Computed values

Measurements on CuAu (phase not stated) find a formation enthalpy of -4.46 kcal/mol (298.15 K). We ran HSE06 hybrid DFT on CuAu (#187) (remark: doubtful: it includes the strain energy of another functional's geometry) and found that its formation enthalpy is -0.01 eV atom⁻¹.
When InRhHf (#63) is calculated with r2SCAN meta-GGA, the formation enthalpy is -0.64 eV atom⁻¹.